DFT results

We ran r2SCAN with HSE06 band edges on Zn on Mg's site in MgNH (P6/m) (site 6k at 0.13 0.72 0.5, in equilibrium with the phases into which the crystal would decompose) and found that its formation energy with Fermi level at valence band top (charge +3) is 0.20 eV, its formation energy with Fermi level at valence band top (charge +2) is 0.48 eV, its formation energy with Fermi level at valence band top (charge +1) is 0.17 eV and its formation energy with Fermi level at valence band top (charge 0) is 0.78 eV.

When KMnBr2F (P4/mmm) is calculated with r2SCAN+U+rVV10, the electron density of states mass is 0.38 m_e, the effective density of conduction states at 300 K is 5.9e+18 per cm³, the distance to the next conduction band of its spin is 0.35 eV, the hole mass is 4.4 m_e, the hole density of states mass is 14 m_e and the effective density of valence states at 300 K is 1.3e+21 per cm³.

When Cr4GeAsN2 (P-6m2) is calculated with DFT (r2SCAN), the volume is 11.9 Å³ per atom.

When TmNiO3 (P21/c) is calculated with r2SCAN+U, the mean Bader charge (Tm) is 2.22 e, the mean Bader charge (Ni) is 1.43 e and the mean Bader charge (O) is -1.22 e.

When LaY2ScSe6 (R3) is calculated with r2SCAN+rVV10, the shear modulus is 21.0 GPa, the Young's modulus is 56.7 GPa, the Poisson ratio is 0.35, the density is 4.87 g/cm³, the hydrostatic bulk modulus is 61.9 GPa and the universal anisotropy index is 0.37.

We ran HISS on the (100) surface of Sc2Al3Ge2 (C2/m) (9.6 Å thick layer) (remark: doubtful: it includes the strain energy of another functional's geometry) and found that its surface energy is 1.31 J/m².

We ran DFT (r2SCAN) on RbNp3O9 (Pm) and found that its net spin moment (with spin-orbit coupling) is 1.78 μB per formula unit.

When Zr6P2S (C2/m) is calculated with DFT (r2SCAN), the shear modulus is 66.3 GPa, the Young's modulus is 170 GPa, the Poisson ratio is 0.28, the density is 6.09 g/cm³, the hydrostatic bulk modulus is 130 GPa and the universal anisotropy index is 1.0.

When Y3Os4Si12 (Cmce) is calculated with DFT (r2SCAN), the elastic constant (C11) is 334 GPa, the elastic constant (C12) is 96.6 GPa, the elastic constant (C13) is 95.9 GPa, the elastic constant (C22) is 330 GPa, the elastic constant (C23) is 72.3 GPa and the elastic constant (C33) is 330 GPa.

We ran DFT (r2SCAN) on Li2BeSiO4 (Pc) and found that its highest polar longitudinal frequency is 1068 cm-1.

We ran r2SCAN+rVV10 on C9H6CrO3 (P21/m) and found that its energy above hull is 354 meV/atom, its cohesive energy is 5.32 eV/atom and its density is 1.77 g/cm³.

When Ga2NP (P-4m2) is calculated with PBEsol+D4, the calculated band gap is 0.60 eV.